crystal, space group, functional, remark, result
BaS4SiSr, "P2_1/c, No. 14", DFT-r2SCAN, -, volume of the conventional unit cell (28 atoms) 705.0 Å³
BrCN, "R3m, No. 160", HSE06+D3, -, unit-cell volume (hexagonal axes) 215.2 Å³; number of formula units Z 3
CsI3Rb2, "P-3m1, No. 164", DFT-HSE06, -, volume of the conventional unit cell 325.1 Å³; number of formula units Z 1
SZr2, "P6_3/mmc, No. 194", OFR2, -, unit cell volume (6 atoms) 120.2 Å³
AgO6Sb2, "C2/m, No. 12", DFT-r2SCAN, -, cell volume V (Z = 2) 230.2 Å³
TiNb6C2N5, Imm2, DFT-PBEsol, -, volume of the unit cell 293.9 Å³; number of formula units Z 2; volume per atom 10.50 Å³
La3SSe2Te3Tl3, "Cm, No. 8", DFT-r2SCAN, -, cell volume (Z = 2) 834.8 Å³
LaNi2ScSn2, "P-3m1, No. 164", HISS, -, unit-cell volume 124.5 Å³; number of formula units Z 1
Co3Ni2Pd, "P-6m2, No. 187", EAM (force field), -, volume of the conventional unit cell (Z = 1) 70.98 Å³; volume per atom 11.83 Å³
Se6Sn3Y, "P2_1/m, No. 11", r2SCAN+rVV10, -, unit cell volume (Z = 2) 520.0 Å³; volume per atom 26.00 Å³
Cr2HfN2Ti, "Pm, No. 6", DFT-r2SCAN, doubtful, unit cell volume 70.73 Å³; number of formula units Z 1
AlN5Sc4, "I4/m, No. 87", DFT-PBEsol, -, unit-cell volume 213.7 Å³; number of formula units Z 2
Ga4LaRhSi2, "P4/mmm, No. 123", r2SCAN+SOC, -, volume of the conventional unit cell (8 atoms) 146.3 Å³; volume per atom 18.29 Å³
LaPd5Sn3, Cmcm, DFT-r2SCAN, -, unit cell volume 754.2 Å³; number of formula units Z 4
GeO5Sc2, "Cmc2_1, No. 36", r2SCAN+rVV10, -, conventional cell volume 380.3 Å³; number of atoms in the cell 32
AgSe2Tl, "I4_1/amd, No. 141", DFT-PBEsol, -, cell volume V 361.9 Å³; number of formula units Z 4; volume per atom 22.62 Å³
BiOSe, "I4/mmm, No. 139", DFT-r2SCAN, -, unit cell volume 248.2 Å³; number of atoms in the cell 12
NiPdSn6, "P-1, No. 2", DFT-HSE06, -, cell volume 189.9 Å³; number of formula units Z 1
AlB2-type Ni2Th, -, DFT-r2SCAN, -, volume of the unit cell (3 atoms) 54.36 Å³; volume per atom 18.12 Å³
F6K2PbSn, "Pm, No. 6", DFT-r2SCAN, -, unit cell volume 202.2 Å³; number of formula units Z 1
cubic PbZrO3, Pm-3m, r2SCAN+rVV10, -, volume of the unit cell (5 atoms) 71.40 Å³
NaSr4SiS4, C2, DFT-r2SCAN, -, unit cell volume 2155 Å³; number of atoms in the cell 80; volume per atom 26.94 Å³
CdHg2Te3, "P-3m1, No. 164", DFT-r2SCAN, -, volume of the unit cell (6 atoms) 169.5 Å³; volume per atom 28.25 Å³
CuGe2In2P5, "C2, No. 5", DFT-r2SCAN, -, conventional cell volume (Z = 2) 431.4 Å³
HfZrTiN3, Imm2, DFT-PBE, -, unit-cell volume 135.0 Å³; number of formula units Z 2; volume per atom 11.25 Å³
KLuO2, "R-3m, No. 166", MACE-MPA-0 (machine-learned potential), -, conventional cell volume (hexagonal axes) 186.8 Å³; number of formula units Z 3; volume per atom 15.56 Å³
B2Ir3Lu, "P6/mmm, No. 191", MACE-MPA-0 (machine-learned potential), -, unit cell volume 79.78 Å³; number of formula units Z 1
Ti2Pt3Ga, P4/mmm, MACE-MPA-0 (machine-learned potential), -, cell volume V 93.93 Å³; number of formula units Z 1
AsGa, "P6_3/mmc, No. 194", GFN1-xTB (tight binding), -, unit cell volume (4 atoms) 79.22 Å³; volume per atom 19.81 Å³
MnTa2V3, "R-3m, No. 166", r2SCAN+rVV10, -, "unit-cell volume (hexagonal axes, 18 atoms) 257.6 Å³"
AuKTe, "P6_3/mmc, No. 194", DFT-r2SCAN, -, conventional cell volume (6 atoms) 188.2 Å³
Cu6AuZn, P-6m2, DFT-r2SCAN, -, conventional cell volume (Z = 1) 100.2 Å³